Computed values

cubic Laves phase GdIr2 | r2SCAN | plasma energy ħω_p 2.70 eV | square root of the mean-square Fermi velocity 3.54 ×10⁵ m/s | resistivity–mean free path product (ρλ) 26.1 ×10⁻¹⁶ Ω m² | current spin polarisation P -34 %